Simulation summary

At the r2SCAN level, Sr6Sn2N (P-3m1) shows a site-resolved magnetic moment (N) of 0.04 Bohr magnetons.

At the r2SCAN level, Co4Ni8Rh (C2/m) shows a site-resolved magnetic moment (Rh) of 0.88 Bohr magnetons.

At the r2SCAN level, Ti2MoAl3 (Cmmm) shows a site-resolved magnetic moment (Ti) of 0.20 Bohr magnetons and a site-resolved magnetic moment (Mo) of -0.19 Bohr magnetons.

At the r2SCAN level, tetragonal Mg2Ru2Sn (P4/mbm) shows a site-resolved magnetic moment (Ru) of 0.31 Bohr magnetons.

According to r2SCAN, RuIr3O8 (Immm) has a site-resolved magnetic moment (Ru) of 0.49 Bohr magnetons.

At the r2SCAN level, cubic HfZrCoRh (F-43m) shows a site-resolved magnetic moment (Hf) of -0.06 Bohr magnetons, a site-resolved magnetic moment (Co) of 1.63 Bohr magnetons and a site-resolved magnetic moment (Rh) of 0.35 Bohr magnetons.

According to r2SCAN, rhombohedral Y3C2 (R-3c) has a site-resolved magnetic moment (Y) of 0.05 Bohr magnetons and a site-resolved magnetic moment (C) of 0.04 Bohr magnetons.

According to r2SCAN, Sc12Co6Rh (Im-3) has a site-resolved magnetic moment (Sc) of -0.14 Bohr magnetons, a site-resolved magnetic moment (Co) of 0.77 Bohr magnetons and a site-resolved magnetic moment (Rh) of 0.05 Bohr magnetons.

At the r2SCAN+U level, monoclinic CoV2F9 (C2) shows a site-resolved magnetic moment (Co) of 2.63 Bohr magnetons and a site-resolved magnetic moment (V) of 1.17 Bohr magnetons.

According to r2SCAN+rVV10, C14H12MnN6O6 (P21/c) has a site-resolved magnetic moment (Mn) of 4.22 Bohr magnetons.

At the r2SCAN level, UFeH6 (C2/m) shows a site-resolved magnetic moment (U) of 1.76 Bohr magnetons.

At the r2SCAN level, rhombohedral GdMg2Ni9 (R-3m) shows a site-resolved magnetic moment (Gd) of 7.06 Bohr magnetons.

At the r2SCAN+rVV10 level, monoclinic C4H10Cl2FeN2 (C2/c) shows a site-resolved magnetic moment (Fe) of 3.42 Bohr magnetons and a site-resolved magnetic moment (Cl) of 0.07 Bohr magnetons.

According to r2SCAN+U, trigonal HgFePuO6 (P-31c) has a site-resolved magnetic moment (Fe) of 3.93 Bohr magnetons, a site-resolved magnetic moment (Pu) of 1.28 Bohr magnetons and a site-resolved magnetic moment (O) of 0.04 Bohr magnetons.

At the r2SCAN level, orthorhombic ScCoCu (Imma) shows a site-resolved magnetic moment (Sc) of -0.23 Bohr magnetons, a site-resolved magnetic moment (Co) of 1.44 Bohr magnetons and a site-resolved magnetic moment (Cu) of -0.04 Bohr magnetons.

According to r2SCAN+U, monoclinic Ag3PuCl2F6 (C2/m) has a site-resolved magnetic moment (Pu) of 2.82 Bohr magnetons.

At the r2SCAN+rVV10 level, orthorhombic Rb2AgCrSe4 (Fddd) shows a site-resolved magnetic moment (Ag) of -0.03 Bohr magnetons, a site-resolved magnetic moment (Cr) of 1.46 Bohr magnetons and a site-resolved magnetic moment (Se) of -0.08 Bohr magnetons.

At the r2SCAN level, MnRhGe (P63/mmc) shows a site-resolved magnetic moment (Mn) of 3.91 Bohr magnetons, a site-resolved magnetic moment (Rh) of 0.16 Bohr magnetons and a site-resolved magnetic moment (Ge) of -0.07 Bohr magnetons.

According to r2SCAN, orthorhombic Ce2S3F (Ibam) has a site-resolved magnetic moment (Ce) of 0.55 Bohr magnetons.

According to r2SCAN, tetragonal TiV2Fe3 (P4/mmm) has a site-resolved magnetic moment (Ti) of -0.82 Bohr magnetons and a site-resolved magnetic moment (V) of -1.41 Bohr magnetons.

According to r2SCAN, trigonal LaCrPuO6 (P-31c) has a site-resolved magnetic moment (Cr) of 2.20 Bohr magnetons, a site-resolved magnetic moment (Pu) of 2.37 Bohr magnetons and a site-resolved magnetic moment (O) of -0.07 Bohr magnetons.

According to r2SCAN, tetragonal Mn3Ni7Ge2 (I4/mmm) has a site-resolved magnetic moment (Ge) of -0.04 Bohr magnetons.

At the r2SCAN level, PaFe2B6 (Immm) shows a site-resolved magnetic moment (Pa) of -0.12 Bohr magnetons and a site-resolved magnetic moment (Fe) of 1.48 Bohr magnetons.

According to r2SCAN, orthorhombic Eu(TeO3)Cl (Pnma) has a site-resolved magnetic moment (Eu) of 5.93 Bohr magnetons and a site-resolved magnetic moment (Cl) of -0.03 Bohr magnetons.

According to r2SCAN+rVV10, RbFeNbTe3 (P21/m) has a site-resolved magnetic moment (Fe) of 2.96 Bohr magnetons and a site-resolved magnetic moment (Nb) of -0.71 Bohr magnetons.

At the r2SCAN level, cubic Rb2NaZnF6 (Fm-3m) shows a site-resolved magnetic moment (Zn) of 0.27 Bohr magnetons and a site-resolved magnetic moment (F) of 0.12 Bohr magnetons.

At the r2SCAN level, monoclinic Ba5La (Cm) shows a site-resolved magnetic moment (La) of 0.37 Bohr magnetons.

At the r2SCAN+U level, orthorhombic Ra2CrF6 (Cmce) shows a site-resolved magnetic moment (Cr) of 3.06 Bohr magnetons.

According to r2SCAN+U, orthorhombic K3FeO4 (Pnma) has a site-resolved magnetic moment (Fe) of 2.29 Bohr magnetons.

At the r2SCAN+U level, KWF6 (Immm) shows a site-resolved magnetic moment (W) of 0.45 Bohr magnetons.

According to r2SCAN+rVV10, orthorhombic Sr2MnInSe5 (Cmc21) has a site-resolved magnetic moment (Mn) of 4.07 Bohr magnetons.

At the r2SCAN+rVV10 level, trigonal Sr3EuN2I2 (P3m1) shows a site-resolved magnetic moment (Eu) of 6.70 Bohr magnetons.